Calculated properties

1. CuIn₃P₂S₂ [P4̄m2, No. 115]: HSE06 unit cell volume (Z = 1) 188.8 Å³, volume per atom 23.60 Å³
2. Ga3AlSb3N [Pmm2]: PBEsol unit cell volume (Z = 1) 181.4 Å³, volume per atom 22.68 Å³
3. Sr₄Mg₅La [P4/mmm, No. 123]: r²SCAN cell volume V 357.2 Å³, number of formula units Z 1, volume per atom 35.72 Å³
4. WMo₃S₈ [P6̄m2, No. 187]: PBE+D3(BJ) unit cell volume (12 atoms) 207.6 Å³
5. NaBaScWO₆ [F4̄3m, No. 216]: r²SCAN unit-cell volume 522.0 Å³, number of formula units Z 4, volume per atom 13.05 Å³
6. ScHf₂Sn [P4/mmm, No. 123]: r²SCAN volume of the conventional unit cell 86.96 Å³, number of atoms in the cell 4
7. Mg₃PdZn₃Al₂ [P6̄2m, No. 189]: r²SCAN unit cell volume 150.7 Å³, number of atoms in the cell 9
8. Zn₂HfSiO₆ [R3, No. 146]: MACE-MPA-0 (machine-learned potential) unit-cell volume (hexagonal axes) 307.7 Å³, number of formula units Z 3
9. InGaS₂ [I4/mcm, No. 140]: r2SCAN+rVV10 unit-cell volume 363.7 Å³, number of formula units Z 4
10. MoOs₆Si₃ [P4mm, No. 99]: r²SCAN cell volume V 133.5 Å³, number of atoms in the cell 10
11. WP [P6₃mc, No. 186]: PBEsol cell volume V 63.28 Å³, number of formula units Z 2
12. NbCu₃Zn₂ [P4/mmm, No. 123]: r²SCAN unit cell volume 79.44 Å³, number of formula units Z 1
13. Li3N [Pm-3m]: LDA unit cell volume (Z = 1) 56.18 Å³
14. CsLiTeSe [P3m1]: PBEsol unit cell volume 139.9 Å³, number of atoms in the cell 4
15. TaNb3Pt [Cm]: r²SCAN cell volume V 173.9 Å³, number of atoms in the cell 10, volume per atom 17.39 Å³
16. FeCuZn [I4mm, No. 107]: r²SCAN conventional cell volume 73.74 Å³, number of formula units Z 2
17. Ba₂P₂Se₆ [P2₁/c, No. 14]: r²SCAN unit cell volume 592.6 Å³, number of atoms in the cell 20
18. AgBO₂ [C2/c, No. 15]: HSE06+D3 cell volume V (Z = 4) 196.4 Å³, volume per atom 12.27 Å³
19. GaIn₃As₄ [Pmn2₁, No. 31]: HSE06 volume of the unit cell 431.9 Å³, number of formula units Z 2
20. AgBiS₂ [P4̄m2, No. 115]: PBEsol unit cell volume (4 atoms) 107.7 Å³
21. SrNbO₂N [I4cm, No. 108]: r²SCAN unit cell volume 268.4 Å³, number of atoms in the cell 20, volume per atom 13.42 Å³
22. RhMn [Pm3̄m, No. 221]: MACE-MPA-0 (machine-learned potential) conventional cell volume (Z = 1) 28.30 Å³
23. HgPdF₄ [P2₁/c, No. 14]: r²SCAN volume of the unit cell 167.2 Å³, number of atoms in the cell 12, volume per atom 13.93 Å³
24. VAu₃ [Pm3̄m, No. 221]: r²SCAN volume of the unit cell 68.37 Å³, number of atoms in the cell 4, volume per atom 17.09 Å³
25. TiPtAl [P6₃/mmc, No. 194]: r²SCAN volume of the unit cell (6 atoms) 91.92 Å³
26. Cs₈TeS [Fm3̄m, No. 225]: r2SCAN+rVV10 cell volume (40 atoms) 3080 Å³
27. Ga3Al2N3P2 [Cm]: PBEsol cell volume V 282.5 Å³, number of formula units Z 2
28. MgBeAsH [P3m1, No. 156]: SOGGA cell volume (4 atoms) 50.40 Å³, volume per atom 12.60 Å³
29. Hf4MgN2Te [P-6m2]: r²SCAN unit cell volume 136.7 Å³, number of atoms in the cell 8
30. TiSiO4 [Pmmm]: rigid-ion Morse (force field) volume of the unit cell 112.7 Å³, number of formula units Z 2
31. LaV₂BiO₆ [R32, No. 155]: CHGNet 0.3.0 (machine-learned potential) unit-cell volume (hexagonal axes) 376.8 Å³, number of atoms in the cell 30
32. Co2RuSi6 [P-3m1]: SevenNet-0 (machine-learned potential) cell volume V (9 atoms) 122.5 Å³